Q: What does DFT-PBEsol give for AuScO2 (space group R-3m, #166)?
A: The volume of the unit cell (hexagonal axes, Z = 3) is 162.5 Å³.

Q: What does DFT-r2SCAN give for neodymium oxide (Nd2O3) (space group P-3m1, #164)?
A: The volume of the unit cell (Z = 1) is 77.30 Å³.

Q: What does PET-OMat-S (machine-learned potential) give for La2Ni (space group I4/mcm, #140)?
A: The volume of the unit cell (12 atoms) is 319.7 Å³.

Q: What does r²SCAN0 give for monoclinic potassium hexafluoroyttrate?
A: The volume of the unit cell (Z = 2) is 366.6 Å³.

Q: What does DFT-r2SCAN give for Ti4Ni3Pd2 (space group C2/m, #12)?
A: The volume of the unit cell is 249.7 Å³ and the number of formula units Z is 2.

Task: estimate the DFT-PBEsol result for PtPd3Ge2Si2 (space group P4mm).
Answer: volume of the unit cell 118.0 Å³ and number of formula units Z 1

Q: What does DFT-r2SCAN give for Li4AgSbS4 (space group P2_1/m, #11)?
A: The volume of the unit cell (Z = 2) is 384.8 Å³.

Task: estimate the MACE-MPA-0+D3(BJ) (machine-learned potential) result for YTiAl2O6 (space group I-42m).
Answer: volume of the unit cell (20 atoms) 191.9 Å³